Ti2ZnB2 in Cmmm
functional: r2SCAN meta-GGA
imaginary part of the interband dielectric function at 3 eV: 14
imaginary part of the interband dielectric function at 5 eV: 9.5

IrLa₂Si in Amm2
functional: r2SCAN meta-GGA
imaginary part of the interband dielectric function at 0.5 eV: 54
imaginary part of the interband dielectric function at 0.75 eV: 44
imaginary part of the interband dielectric function at 1 eV: 37
imaginary part of the interband dielectric function at 1.25 eV: 31
imaginary part of the interband dielectric function at 1.5 eV: 21
imaginary part of the interband dielectric function at 2 eV: 17

Ba2YO4 in I4/mmm
functional: r2SCAN meta-GGA
imaginary part of the interband dielectric function at 0.5 eV: 8.6
imaginary part of the interband dielectric function at 0.75 eV: 7.7
imaginary part of the interband dielectric function at 1 eV: 11
imaginary part of the interband dielectric function at 1.25 eV: 7.8
imaginary part of the interband dielectric function at 1.5 eV: 2.0
imaginary part of the interband dielectric function at 2 eV: 0.13

Ir₂CoCr in Pmm2
functional: r2SCAN meta-GGA
imaginary part of the interband dielectric function at 0.5 eV: 79
imaginary part of the interband dielectric function at 0.75 eV: 58
imaginary part of the interband dielectric function at 1 eV: 52
imaginary part of the interband dielectric function at 1.25 eV: 45
imaginary part of the interband dielectric function at 1.5 eV: 45
imaginary part of the interband dielectric function at 2 eV: 42

Ag3F2 in I4/mmm
functional: r2SCAN meta-GGA
imaginary part of the interband dielectric function at 3 eV: 4.7
imaginary part of the interband dielectric function at 5 eV: 2.9

In₄ZnAg in P4/mmm
functional: r2SCAN meta-GGA
imaginary part of the interband dielectric function at 0.5 eV: 85
imaginary part of the interband dielectric function at 0.75 eV: 40
imaginary part of the interband dielectric function at 1 eV: 32
imaginary part of the interband dielectric function at 1.25 eV: 47
imaginary part of the interband dielectric function at 1.5 eV: 63
imaginary part of the interband dielectric function at 2 eV: 18

HfScGe in P4/nmm
functional: r2SCAN meta-GGA
imaginary part of the interband dielectric function at 0.5 eV: 38
imaginary part of the interband dielectric function at 0.75 eV: 31
imaginary part of the interband dielectric function at 1 eV: 22
imaginary part of the interband dielectric function at 1.25 eV: 19
imaginary part of the interband dielectric function at 1.5 eV: 20
imaginary part of the interband dielectric function at 2 eV: 21

Ti3In2Al in P4/mmm
functional: r2SCAN meta-GGA
imaginary part of the interband dielectric function at 3 eV: 12
imaginary part of the interband dielectric function at 5 eV: 14

RhMg₂Ca in Pnma
functional: r2SCAN meta-GGA
imaginary part of the interband dielectric function at 0.5 eV: 70
imaginary part of the interband dielectric function at 0.75 eV: 52
imaginary part of the interband dielectric function at 1 eV: 34
imaginary part of the interband dielectric function at 1.25 eV: 22
imaginary part of the interband dielectric function at 1.5 eV: 16
imaginary part of the interband dielectric function at 2 eV: 13

Sc₈P₃NS₄ in R3̄m
functional: r2SCAN meta-GGA
imaginary part of the interband dielectric function at 0.5 eV: 20
imaginary part of the interband dielectric function at 0.75 eV: 11
imaginary part of the interband dielectric function at 1 eV: 6.4
imaginary part of the interband dielectric function at 1.25 eV: 4.9
imaginary part of the interband dielectric function at 1.5 eV: 3.6
imaginary part of the interband dielectric function at 2 eV: 3.6

Ni3IrGe2 in Pmc21
functional: r2SCAN meta-GGA
imaginary part of the interband dielectric function at 0.5 eV: 55
imaginary part of the interband dielectric function at 0.75 eV: 52
imaginary part of the interband dielectric function at 1 eV: 42
imaginary part of the interband dielectric function at 1.25 eV: 36
imaginary part of the interband dielectric function at 1.5 eV: 28
imaginary part of the interband dielectric function at 2 eV: 20

perovskite-type Rh₃LaB
functional: r2SCAN meta-GGA
imaginary part of the interband dielectric function at 3 eV: 14
imaginary part of the interband dielectric function at 5 eV: 13

InZnSr in C2/m
functional: r2SCAN meta-GGA
imaginary part of the interband dielectric function at 0.5 eV: 27
imaginary part of the interband dielectric function at 0.75 eV: 32
imaginary part of the interband dielectric function at 1 eV: 29
imaginary part of the interband dielectric function at 1.25 eV: 22
imaginary part of the interband dielectric function at 1.5 eV: 25
imaginary part of the interband dielectric function at 2 eV: 24

V2PtN in R-3m
functional: r2SCAN meta-GGA
imaginary part of the interband dielectric function at 0.5 eV: 76
imaginary part of the interband dielectric function at 0.75 eV: 46
imaginary part of the interband dielectric function at 1 eV: 43
imaginary part of the interband dielectric function at 1.25 eV: 40
imaginary part of the interband dielectric function at 1.5 eV: 36
imaginary part of the interband dielectric function at 2 eV: 30

SrAg4Ge2 in Cmmm
functional: r2SCAN meta-GGA
imaginary part of the interband dielectric function at 3 eV: 7.4
imaginary part of the interband dielectric function at 5 eV: 5.7

AlIn₃Pd₄ in P4/mmm
functional: r2SCAN meta-GGA
imaginary part of the interband dielectric function at 0.5 eV: 20
imaginary part of the interband dielectric function at 0.75 eV: 8.4
imaginary part of the interband dielectric function at 1 eV: 11
imaginary part of the interband dielectric function at 1.25 eV: 4.3
imaginary part of the interband dielectric function at 1.5 eV: 3.4
imaginary part of the interband dielectric function at 2 eV: 6.0